DFT results

We ran DFT-PBEsol on CoPd3Ni2 [C2/m] (remark: another spin order may be lower) and found that its magnetic moment is 4.32 μB/formula unit.
We ran r²SCAN+U on SrCu2Ni2F12 [Pn-3] and found that its net moment per formula unit is 0.00 μB.
When PtTeCl [P-1] is calculated with r²SCAN+D4, the net moment is 0.00 μB/formula unit.
When Ag7CuAs4O14Cl [Cc] is calculated with DFT-r2SCAN (remark: the magnetic order is undecided), the magnetic moment is 1.00 μB per formula unit.
We ran DFT-PBEsol on Mn5PdCo6 [Cmmm] (remark: another spin order may be lower) and found that its net magnetic moment is 20.63 μB per formula unit.
We ran DFT-r2SCAN on m-LaNbO4 and found that its net moment per formula unit is 0.00 μB.
We ran DFT-r2SCAN on Al4SnO7 [Pmn21] and found that its total magnetic moment is 0.00 μB per formula unit.
We ran DFT-r2SCAN on Y3Ni8Rh [R-3m] and found that its total magnetic moment is 2.20 μB per formula unit.